DFT results

* Sc2FePt intermetallic (space group P4/mmm, #123): PBEsol+DMFT electronic specific heat coefficient 2.456 mJ/(mol K²)